Compound, Space group, System, Functional, Remark, net magnetization [μ_B/atom]
Cu6Rb7O13, "Cmcm, no. 63", -, r2SCAN+U, the magnetic order is undecided, 0.0
Zr3CO4, P42/mmc, -, r2SCAN+rVV10, -, 0.0
cobalt sulfarsenide, "Pmn2_1, no. 31", -, r²SCAN, -, 0.0
ZrNpRb2O6, "Fm-3m, no. 225", -, r²SCAN, -, 0.0
Al3Co2Fe7, "Immm, no. 71", "Immm-type order, 33% pairs of dissimilar atoms", r²SCAN, -, 1.6
AgO, P21/c, -, r²SCAN, -, 0.0
In2Y13, "P-1, no. 2", -, r²SCAN, -, 0.0
BiY3Te3, "P2_1/m, no. 11", -, r2SCAN+rVV10, -, 0.0
CuAg3Li3F8, "C2/m, no. 12", -, r²SCAN, -, 0.0
AuNi4La, "F-43m, no. 216", -, r²SCAN, -, 0.2
Pt2VMoTe8, "P2, no. 3", -, HSE, doubtful, 0.0
Fe11O16, "Cc, no. 9", -, r2SCAN+U, -, 0.5
Co(H2PO4)2·2H2O, "P2_1/c, no. 14", -, r2SCAN+U+rVV10, -, 0.0
CoAgAl, I4mm, "(100) surface, 8.7 Å film", GGA-PBEsol, -, 0.3
Ba4PdSI2, P2/m, -, r2SCAN+rVV10, -, 0.2
Pd2CoNa2O6, "C2/m, no. 12", -, r2SCAN+U, -, 0.0